Simulation summary

WC gives cubic ordered Ta0.5Nb0.5Al2 (F-43m, no. 216) a volume of 15.6 Å³/atom. r2SCAN predicts that the orthorhombic ZrNi2RuBe2 (021) surface (Cmmm, no. 65) (without spin polarization) has a work function of 4.30 eV. r²SCAN+rVV10 gives the hexagonal Ba3ScTe5 (0001) surface (P63/mcm, no. 193) (terminated by half a layer of ScTe2 over Ba3Te3) an outer atoms move out from slab middle (Sc) of -0.38 Å and an outer atoms move out from slab middle (Te) of -0.45 Å. PBEsol+SOC predicts that tetragonal FePd3 (I4/mmm, no. 139) has a density of states within about 0.2 eV of the Fermi level of 0.748 states/eV per atom, a largest spin moment on one atom of 3.192 μB and a largest orbital moment on one atom, in size of 0.078 μB. Experiment gives FePd3 (AuCu3 type, Pm-3m) an ordered moment of 2.73 μB (for Fe, literature value, atomic order possibly incomplete). HSE06 gives CsLiSe (P-6m2) a theoretical smallest direct gap of 3.136 eV. r²SCAN with HSE06 band edges predicts that S_{N} in hexagonal Zr2N2Se (P63/mmc, no. 194) (growth conditions giving the lowest defect formation energy) has a formation energy with Fermi level in mid gap of 1.29 eV. r²SCAN+rVV10 predicts that V_{Te}[0] in tetragonal In2TeSe2 (I41md, no. 109) (at the Te-rich extreme) has a unrelaxed formation energy of 2.32 eV and a change of net moment of 0.0 μB. r2SCAN predicts that tetragonal YScIn2N4 (P4mm, no. 99) (uniaxially strained by -3% along [001]) has an energy relative to the unstrained cell of 9.581 meV/atom and a uniaxial stress, positive in tension of -8.172 GPa.